We ran SCAN+rVV10 on Al5Pt2Nb (No. 139) and found that its cell volume (16 atoms) is 240.1 Å³.
We ran optB86b-vdW on Ca2TiSnO6 (Pmm2) and found that its cell volume is 126.6 Å³ and its number of formula units Z is 1.
When AgLiF4 (No. 14) is calculated with DFT (r2SCAN), the cell volume (Z = 2) is 148.3 Å³.
We ran MACE-MPA-0 (machine-learned potential) on PdCoSc (No. 74) and found that its cell volume is 187.8 Å³ and its number of atoms in the cell is 12.
When ScSbSe (No. 129) is calculated with DFT-PBEsol, the cell volume (6 atoms) is 139.1 Å³ and the volume per atom is 23.19 Å³.
When SnGaInZnO6 (No. 146) is calculated with hybrid DFT (HSE06), the cell volume (hexagonal axes) is 333.9 Å³, the number of atoms in the cell is 30 and the volume per atom is 11.13 Å³.
When calcium monotelluride (CaTe) (No. 194) is calculated with r2SCAN+rVV10, the cell volume (Z = 2) is 129.2 Å³.
When In2Au (No. 15) is calculated with HSE03, the cell volume is 268.6 Å³ and the number of atoms in the cell is 12.